Calculated properties

crystal & space group & functional & real part ε_1 of the complex permittivity for 633 nm light & ε_2 at 633 nm \\
\hline
hexagonal Zn3AuNi2Hf3 & #189 & r2SCAN & 15 & 26 \\